Simulation summary

Q: What does DFT-PBEsol give for PbMg2ZnSe4 [Pm, #6]?
A: The unit cell volume (Z = 1) is 221.0 Å³.

Q: What does DFT-r2SCAN give for TiZr6Bi [P-3, #147]?
A: The volume of the conventional unit cell (24 atoms) is 542.4 Å³ and the volume per atom is 22.60 Å³.

Task: estimate the SevenNet-0 (machine-learned potential) result for Ag2B [P63/mmc].
Answer: unit cell volume (Z = 2) 89.20 Å³

Task: estimate the PET-OMat-S (machine-learned potential) result for CuIn3P2S2 [P-4m2, #115].
Answer: unit-cell volume (Z = 1) 192.1 Å³